First-principles data

LaScMoO6 (space group P312) by r2SCAN → closest Mo–O contact distance 1.92 Å, closest Sc–O contact distance 2.08 Å, closest La–O contact distance 2.45 Å
orthorhombic LiZn(CO₃)(OH) (space group Pmn2₁) by r2SCAN → closest H–O contact distance 0.98 Å, closest C–O contact distance 1.28 Å, closest Li–O contact distance 1.90 Å, closest Zn–O contact distance 1.95 Å
tetragonal Ba₂Pt₃AgZn₄ (space group P-4m2) by r2SCAN → closest Pt–Zn contact distance 2.58 Å, closest Ag–Zn contact distance 2.62 Å, closest Ba–Zn contact distance 3.43 Å
Zr6MnFe5 (space group Immm) by r2SCAN → closest Zr–Fe contact distance 2.76 Å, closest Zr–Mn contact distance 2.84 Å